{"formula": "monoclinic Fe2KBr8", "sg": "C2/m", "xc": "r2SCAN+U+rVV10", "energy above hull [meV/atom]": 115, "density [g/cm³]": 3.27}
{"formula": "tetragonal Sn3ZnPd4Ca2", "sg": "P-4m2", "xc": "DFT-r2SCAN", "width of hyperbolic range [eV]": 0.00, "mean interband ε2 from 800 to 2500 nm": 33}
{"formula": "NdRhIn5", "sg": "P4/mmm", "xc": "DFT-r2SCAN", "interband ε2 (0.5 eV)": 33, "interband ε2 (0.75 eV)": 31, "interband ε2 (1 eV)": 28, "interband ε2 (1.25 eV)": 24, "interband ε2 (1.5 eV)": 25, "interband ε2 (2 eV)": 25}
{"formula": "stannite Cu2CdSnS4", "sg": "I-42m", "xc": "DFT-r2SCAN", "net magnetic moment [μB per atom]": 0.00}